- LiGdCl4 [I4_1/a]: r2SCAN+rVV10 unit-cell volume (Z = 4) 542.2 Å³, volume per atom 22.59 Å³
- YScInN3 [I4mm]: LDA unit-cell volume (12 atoms) 149.7 Å³
- Mo2Fe6P3 [Pmmn]: r2SCAN unit cell volume (22 atoms) 265.1 Å³, volume per atom 12.05 Å³
- ZnWO4 [I4_1/a]: PET-OMat-S (machine-learned potential) unit-cell volume (24 atoms) 279.8 Å³